Simulation summary

tetragonal GaPtMg2Ba (I4mm) was studied in r²SCAN, where its resistivity times mean free path along worst axis equals 16.7 ×10⁻¹⁶ Ω m². tetragonal ZrMg2Sc3 (P4/mmm) was studied in r²SCAN, where its resistivity times mean free path along worst axis equals 38.6 ×10⁻¹⁶ Ω m². Within r²SCAN, tetragonal Al2Ni9Fe (P4/mmm) is found to have a resistivity times mean free path along worst axis of 17.1 ×10⁻¹⁶ Ω m² and a spin polarisation of current of 49 %. Ag8GaAl4 (Amm2) was studied in r²SCAN, where its resistivity times mean free path along worst axis equals 22.1 ×10⁻¹⁶ Ω m². Within r²SCAN, CaNi2Si (P63/mmc) is found to have a resistivity times mean free path along worst axis of 37.1 ×10⁻¹⁶ Ω m². trigonal SnCo8Sc3 (P3m1) was studied in r²SCAN, where its resistivity times mean free path along worst axis equals 21.4 ×10⁻¹⁶ Ω m² and its spin polarisation of current equals -8 %. Within r²SCAN, tetragonal In4Pd3RhBa2 (P-4m2) is found to have a resistivity times mean free path along worst axis of 41.0 ×10⁻¹⁶ Ω m². Within r²SCAN, orthorhombic ScGe (Cmcm) is found to have a resistivity times mean free path along worst axis of 27.2 ×10⁻¹⁶ Ω m². Within r²SCAN, Nb2Rh2Pd (C2/m) is found to have a resistivity times mean free path along worst axis of 11.8 ×10⁻¹⁶ Ω m². Within r²SCAN, ScGeO (P4/nmm) is found to have a resistivity times mean free path along worst axis of 452 ×10⁻¹⁶ Ω m². SmPdSb (P63/mmc) was studied in r²SCAN, where its resistivity times mean free path along worst axis equals 94.5 ×10⁻¹⁶ Ω m². tetragonal Zn7CuBa2 (P-4m2) was studied in r²SCAN, where its resistivity times mean free path along worst axis equals 21.2 ×10⁻¹⁶ Ω m².